formula  symmetry  system  theory  remark  result
CdAs₂ (cadmium diarsenide)  I4₁22, no. 98  bands: hse06, direction: fastest, kelvin: 300, field: 100, length: 50, alpha: 1.41  ensemble Monte Carlo (on r²SCAN's valleys corrected by HSE06, with an input set by hand)  with an input chosen by hand, with couplings borrowed from higher states  maximum drift velocity of electrons 0.93 10⁷ cm/s; field at which electrons reach 90% of their maximum velocity 12 kV/cm; fall of the electrons' velocity between the field of its maximum and twice that field 15 %; mean velocity of electrons over their first 50 nm at 100 kV/cm 2.39 10⁷ cm/s; electron mobility along the field by Monte Carlo 880 cm²/(V s)
BaO₆PbSn₂  R3, no. 146  bands: hse06, direction: fastest, kelvin: 300, field: 100, length: 50  ensemble Monte Carlo (on r²SCAN's valleys corrected by HSE06)  -  maximum drift velocity of electrons 1.92 10⁷ cm/s; field at which electrons reach 90% of their maximum velocity 290 kV/cm; field at the electrons' peak velocity 380 kV/cm; fall of the electrons' velocity between the field of its maximum and twice that field 37 %; drift velocity of electrons at 100 kV/cm 0.80 10⁷ cm/s; mean energy of electrons at 100 kV/cm 0.050 eV
Rb₂W₂O₇ (rubidium ditungstate)  P2₁/c, no. 14  -  ensemble Monte Carlo (on r²SCAN's valleys corrected by HSE06)  with imaginary phonons left out, still rising where the simulation ends  maximum drift velocity of electrons 0.94 10⁷ cm/s